Computed values

Ga4InIrY (No. 123) by DFT (r2SCAN) => unit-cell volume 132.9 Å³, number of formula units Z 1, volume per atom 18.99 Å³
AgPH2S4 (No. 1) by DFT (r2SCAN) => unit-cell volume (8 atoms) 163.9 Å³
CuB2SiO6 (No. 148) by GAM => unit-cell volume (hexagonal axes, Z = 3) 260.1 Å³
SrBa3I8 (No. 6) by DFT (r2SCAN) => unit-cell volume 510.5 Å³, number of atoms in the cell 12
C9H8Br2O (No. 14) by r2SCAN+rVV10 => unit-cell volume 888.0 Å³, number of atoms in the cell 80
Sn7MoMg8Sb15I (No. 1) by r2SCAN+rVV10 => unit-cell volume (32 atoms) 1100 Å³
TlAsF4 (C2) by PET-MAD-S 1.6 (machine-learned potential) => unit-cell volume (12 atoms) 224.3 Å³
Li5Ag (P-62m) by DFT (LDA) => unit-cell volume 97.84 Å³, number of atoms in the cell 6, volume per atom 16.31 Å³
AlBe2Cl2F5 (No. 12) by DFT (r2SCAN) => unit-cell volume (20 atoms) 309.0 Å³
W2FeRh9 (P4/mmm) by DFT (r2SCAN) => unit-cell volume 167.0 Å³, number of atoms in the cell 12
Al2GaP3 (No. 156) by GFN1-xTB (tight binding) => unit-cell volume 130.6 Å³, number of atoms in the cell 6
ThOSe (No. 129) by optB86b-vdW => unit-cell volume 114.2 Å³, number of atoms in the cell 6, volume per atom 19.04 Å³
antifluorite Na2Se by DFT-PBEsol => unit-cell volume (Z = 4) 311.5 Å³
ScNi (No. 221) by MACE-MPA-0 (machine-learned potential) => unit-cell volume 32.01 Å³, number of atoms in the cell 2
Al3CoGd2 (No. 194) by PBE+U => unit-cell volume 230.4 Å³, number of formula units Z 2
GaZnMg4 (No. 123) by r2SCAN+rVV10 => unit-cell volume 116.6 Å³, number of formula units Z 1